First-principles data

Task: estimate the r2SCAN result for Cr12 Fe3 S20 [P-1].
Answer: μ_0M_s 0.51 T and degree of spin polarisation at the Fermi energy 100 %

Q: What does r2SCAN give for Fe2 Ir1 Ni9 [P4/mmm]?
A: The μ_0M_s is 1.23 T and the degree of spin polarisation at the Fermi energy is -62 %.

Q: What does r2SCAN give for Au1 La4 [I4/mmm]?
A: The μ_0M_s is 0.064 T and the degree of spin polarisation at the Fermi energy is 22 %.

Q: What does r2SCAN+rVV10 give for Rb3CuBr5 [Ibam]?
A: The μ_0M_s is 0.038 T.

Task: estimate the r2SCAN result for Ge4 Ni15 Pd1 [P4/mmm].
Answer: μ_0M_s 0.22 T and degree of spin polarisation at the Fermi energy -66 %

Task: estimate the r2SCAN result for Bi1 Ge2 La4 [I-42d].
Answer: μ_0M_s 0.038 T and degree of spin polarisation at the Fermi energy 33 %

Task: estimate the r2SCAN result for CrIr3 [P63/mmc].
Answer: μ_0M_s 0.21 T and degree of spin polarisation at the Fermi energy 45 %

Q: What does r2SCAN+U give for Br1 Ce1 O3 Ti1 [C2/m]?
A: The μ_0M_s is 0.11 T.

Q: What does r2SCAN give for Co1 Ni2 Sb1 [P4/mmm]?
A: The μ_0M_s is 0.45 T and the degree of spin polarisation at the Fermi energy is 56 %.

Task: estimate the r2SCAN result for Li4 Mn1 S8 Sc3 [R-3m].
Answer: μ_0M_s 0.17 T and degree of spin polarisation at the Fermi energy 100 %

Q: What does r2SCAN+rVV10 give for K2CrS3 [C2/c]?
A: The μ_0M_s is 0.16 T.

Q: What does r2SCAN+U give for orthorhombic YNiO3?
A: The μ_0M_s is 0.22 T and the degree of spin polarisation at the Fermi energy is 100 %.

Task: estimate the r2SCAN result for Co2 Fe6 N1 [I4/mmm].
Answer: μ_0M_s 2.35 T and degree of spin polarisation at the Fermi energy 3 %

Q: What does r2SCAN give for Ni4 Rh1 Zr1 [F-43m]?
A: The μ_0M_s is 0.30 T and the degree of spin polarisation at the Fermi energy is -51 %.

Task: estimate the r2SCAN result for As1 Fe2 Hf4 P1 [Pm].
Answer: μ_0M_s 0.002 T and degree of spin polarisation at the Fermi energy 3 %

Task: estimate the r2SCAN+rVV10 result for Ba2 Mn1 S4 [Pnma].
Answer: μ_0M_s 0.20 T and degree of spin polarisation at the Fermi energy 100 %

Q: What does r2SCAN give for F8 Hg2 K1 Zn1 [P-1]?
A: The μ_0M_s is 0.063 T and the degree of spin polarisation at the Fermi energy is -82 %.

Task: estimate the r2SCAN result for Ag1 O8 P2 Rh1 [P-1].
Answer: μ_0M_s 0.16 T and degree of spin polarisation at the Fermi energy -69 %

Q: What does r2SCAN give for Au2 Fe1 Pt1 [P4mm]?
A: The μ_0M_s is 0.66 T and the degree of spin polarisation at the Fermi energy is -46 %.

Task: estimate the r2SCAN result for Ga1 Pu3 S6 [Cmc2_1].
Answer: μ_0M_s 0.72 T

Q: What does r2SCAN give for Co1 Sc4 Zr1 [P4/mmm]?
A: The μ_0M_s is 0.093 T and the degree of spin polarisation at the Fermi energy is 28 %.

Task: estimate the r2SCAN result for Fe5 Nb1 V4 [P4/mmm].
Answer: μ_0M_s 0.43 T and degree of spin polarisation at the Fermi energy 20 %

Q: What does r2SCAN+U give for Br6 Ce1 Cs2 Na1 [Fm-3m]?
A: The μ_0M_s is 0.030 T.

Task: estimate the r2SCAN result for Ca5V3O12(O2) [P63/m].
Answer: μ_0M_s 0.040 T and degree of spin polarisation at the Fermi energy -100 %